First-principles data

crystal & symmetry & observed & theory & result \\
\hline
francium zinc fluoride (Fr3ZnF6) & Fm-3m & - & r2SCAN meta-GGA & E above hull 0.0 meV per atom; density of states at the Fermi level 0.37 per eV per atom; γ_bare 8.8 mJ/(mol K²); mass per unit volume 6.51 g/cc; E_form (SOC) -2.563 eV atom⁻¹ \\
Bf-titanium monoboride (TiB) & - & TiB (Pnma): cohesive energy 279 kcal/mol (298 K), Sommerfeld coefficient 2.96 mJ/(mol K²), density 4.5 g/cm³ & r2SCAN meta-GGA & E above hull 0.0 meV per atom; E_coh per atom 6.33 eV atom⁻¹; density of states at the Fermi level 0.46 per eV per atom; γ_bare 2.18 mJ/(mol K²); mass per unit volume 4.60 g/cc \\
Li-Hg-Bi compound Li4Hg3Bi & I4/mmm & - & r2SCAN meta-GGA & E above hull 25 meV per atom; E_coh per atom 1.64 eV atom⁻¹; density of states at the Fermi level 0.28 per eV per atom; γ_bare 5.36 mJ/(mol K²); mass per unit volume 8.80 g/cc; E_form (SOC) -0.416 eV atom⁻¹ \\
lanthanum gallium telluride (La2GaTe) & P4/mmm & - & r2SCAN+rVV10 & E above hull 114 meV per atom; E_coh per atom 4.67 eV atom⁻¹; density of states at the Fermi level 0.75 per eV per atom; γ_bare 7.08 mJ/(mol K²); mass per unit volume 6.08 g/cc; E_form (SOC) -1.173 eV atom⁻¹ \\
Y-Sc-Ni compound YScNi & P21/m & - & r2SCAN meta-GGA & E above hull 27 meV per atom; E_coh per atom 4.55 eV atom⁻¹; density of states at the Fermi level 1.04 per eV per atom; γ_bare 7.35 mJ/(mol K²); mass per unit volume 5.03 g/cc \\
HfCoIrIn & F-43m & - & r2SCAN meta-GGA & E above hull 0.0 meV per atom; E_coh per atom 5.73 eV atom⁻¹; density of states at the Fermi level 0.28 per eV per atom; γ_bare 2.68 mJ/(mol K²); mass per unit volume 13.88 g/cc; E_form (SOC) -0.574 eV atom⁻¹ \\
barium rhodium gallium germanide (BaRh2GaGe) & I4mm & - & r2SCAN meta-GGA & E above hull 10 meV per atom; E_coh per atom 4.70 eV atom⁻¹; density of states at the Fermi level 0.34 per eV per atom; γ_bare 4.05 mJ/(mol K²); mass per unit volume 7.63 g/cc \\
Ca-Nb-Rh compound CaNbRh2 & P4/mmm & - & r2SCAN meta-GGA & E above hull 0.0 meV per atom; E_coh per atom 5.30 eV atom⁻¹; density of states at the Fermi level 0.80 per eV per atom; γ_bare 7.56 mJ/(mol K²); mass per unit volume 7.65 g/cc \\